Computed values

## Mn$_{2}$O$_{2}$(SeO$_{4}$) in C2
r²SCAN results
theoretical density: 4.57 g cm⁻³
decomposition energy (negative if stable): 193 meV atom⁻¹
cohesive energy E$_{c}$: 4.30 eV per atom

## KNaBiAs in P2$_{1}$/c
r2SCAN+rVV10 results
theoretical density: 4.55 g cm⁻³
decomposition energy (negative if stable): 41 meV atom⁻¹
cohesive energy E$_{c}$: 2.37 eV per atom

## KCd2TlSn in P4/nmm
r²SCAN results
theoretical density: 6.56 g cm⁻³
decomposition energy (negative if stable): 38 meV atom⁻¹
cohesive energy E$_{c}$: 1.79 eV per atom
electronic density of states at the Fermi level N(E$_{F}$): 0.43 per eV per atom

## Pb$_{3}$WO$_{6}$ in P2$_{1}$/m
GGA-PBE results
theoretical density: 7.25 g cm⁻³
cohesive energy E$_{c}$: 5.19 eV per atom

## LiMgHg$_{2}$ in P4/mmm
r²SCAN results
theoretical density: 9.36 g cm⁻³
decomposition energy (negative if stable): -4 meV atom⁻¹
cohesive energy E$_{c}$: 1.37 eV per atom
electronic density of states at the Fermi level N(E$_{F}$): 0.29 per eV per atom

## SnBrF$_{3}$ in Cmc2$_{1}$
rev-vdW-DF2 results
theoretical density: 4.11 g cm⁻³

## TlInTe in R-3m
r2SCAN+rVV10 results
theoretical density: 7.67 g cm⁻³
cohesive energy E$_{c}$: 2.78 eV per atom
electronic density of states at the Fermi level N(E$_{F}$): 0.347 per eV per atom

## Rb4MgCdO4 in I222
r²SCAN results
theoretical density: 4.49 g cm⁻³
decomposition energy (negative if stable): 26 meV atom⁻¹
cohesive energy E$_{c}$: 3.24 eV per atom